In<sub>2</sub>VAsSe<sub>6</sub> (space group P2<sub>1</sub>/m)
functional: r²SCAN+rVV10
density: 5.83 g/cm³
energy above the lowest-energy combination of other phases: 76 meV atom⁻¹
E<sub>coh</sub>: 3.50 eV atom⁻¹
total density of states (TDOS) at E<sub>F</sub>: 0.18 per eV per atom

Y<sub>2</sub>Cu<sub>3</sub>Zn (space group Fmmm)
functional: r2SCAN
reflectance at 450 nm: 44 %
reflectance at 550 nm: 75 %
reflectance at 633 nm: 79 %
reflectance at 650 nm: 79 %

lanthanum palladium oxide LaPdO3 (space group Pnma), (001) surface plane, 2 O termination above O
functional: r2SCAN
isotropic surface stress f (tensile positive): 0.9 N/m

LaYCu<sub>2</sub>O<sub>4</sub> (space group P-3m1)
functional: r2SCAN
strongest IR peak position: 297 1/cm
infrared intensity I<sub>IR</sub> of the strongest IR-active phonon: 2482 km/mol
ΣI_IR: 4453 km/mol
highest infrared-active longitudinal optical mode frequency: 712 1/cm

ZrRhPtGa (space group I-4m2)
functional: r2SCAN
K<sub>0</sub>: 197 GPa

MgNbVO2F8 (space group Cm), +1.2% uniaxial strain along [100]
functional: HSE06+D3(BJ)
lowest Γ-point phonon frequency excluding acoustic modes (imaginary reported as negative): 51.20 1/cm

Sr2SeS (space group R-3m), holes
functional: r²SCAN + spin-orbit coupling
absolute Seebeck coefficient S(T = 300 K) at doping level N = 1e+18 cm⁻³: 483 uV/K
absolute Seebeck coefficient S(T = 300 K) at doping level N = 1e+19 cm⁻³: 293 uV/K
absolute Seebeck coefficient S(T = 300 K) at doping level N = 1e+20 cm⁻³: 140 uV/K
absolute Seebeck coefficient S(T = 300 K) at doping level N = 1e+21 cm⁻³: 47 uV/K

rhombohedral Ni<sub>3</sub>C(10-14)/cubic Si(110)
functional: r²SCAN+rVV10
remark: this method failed a lab check: work of separation
W<sub>sep</sub>: 4.31 J/m2

Sn3NbTe5 (space group Cm)
functional: r²SCAN+rVV10
V/N: 30.9 A^3/atom

Ba<sub>6</sub>Bi<sub>2</sub>Te<sub>3</sub>O<sub>18</sub> (space group Immm), (001) surface, outermost layer 2 O, subsurface BiTeO<sub>2</sub>, from the bulk band edges
functional: r2SCAN
surface ionization potential (IP): 6.13 eV

BaYCuSe<sub>3</sub> (space group Cmcm), (010) surface
functional: r2SCAN
E<sub>surf</sub>: 0.59 J/m2

HfNb<sub>2</sub>Cr<sub>2</sub>N<sub>5</sub> (space group Imm2)
functional: MACE-MPA-0 (machine-learned potential)
remark: without LO-TO splitting
top zone-centre optical mode: 540 1/cm

IrMoO<sub>5</sub> (space group Amm2), vanadium at the Mo position, 1/4 substitution
functional: HSE06
remark: doubtful: the average over energy may be far from the value at the Fermi level itself, and can even change the other way
density of states within about 0.4 eV of the Fermi energy: 0.186 states/eV per atom

Cs<sub>2</sub>MnSe<sub>2</sub> (space group Ibam)
functional: r²SCAN+rVV10 and HSE06
electronic part of the relative permittivity (ε<sub>el</sub>): 3.95
ionic dielectric constant: 3.32
real part of the refractive index: 1.99
birefringence: 0.160
electronic zero-frequency reflectivity R(0): 0.109
electronic polarizability: 21.1 Å³ per formula unit

Gd3Si2S8At (space group C2/c), 155Gd Mössbauer spectrum
functional: r2SCAN
mean isomer shift δ with respect to a source in SmPd<sub>3</sub>: 0.65 mm/s

Cs<sub>2</sub>GeCl<sub>5</sub>F (space group I4mm)
functional: r²SCAN+rVV10
elastic constant C<sub>11</sub>: 25.5 GPa
elastic constant C<sub>12</sub>: 6.5 GPa
elastic constant C<sub>13</sub>: 11.8 GPa
elastic constant C<sub>33</sub>: 25.7 GPa
elastic constant C<sub>44</sub>: 10.6 GPa
elastic constant C<sub>66</sub>: 5.7 GPa